Computed values

Within MS1, In2AlNAs2 (I-4m2) is found to have a cell volume V (12 atoms) of 264.5 Å³.
Within DFT (PBEsol), Al4Nb3C6 (R-3m) is found to have a cell volume V (hexagonal axes, 39 atoms) of 434.4 Å³ and a volume per atom of 11.14 Å³.
orthorhombic ordered Ti₀.₅Zr₀.₅O₂ (Cmmm) was studied in PW91, where its cell volume V (12 atoms) equals 142.1 Å³.
Within r2SCAN+rVV10, Li2SiF6 (Immm) is found to have a cell volume V of 230.9 Å³, a number of formula units Z of 2 and a volume per atom of 12.83 Å³.
beta-Ge3N4 (P63/m) was studied in DFT (PBE), where its cell volume V (14 atoms) equals 177.7 Å³.
Within AM05, tetragonal NaLi₂BrI₂ (I4/mmm) is found to have a cell volume V (12 atoms) of 323.4 Å³.
Within r2SCANh, tetragonal YAgTe₂ (P-42₁m) is found to have a cell volume V (8 atoms) of 239.4 Å³ and a volume per atom of 29.92 Å³.
Within r2SCAN meta-GGA, cubic SrPt₄Ag (F-43m) is found to have a cell volume V (24 atoms) of 443.8 Å³.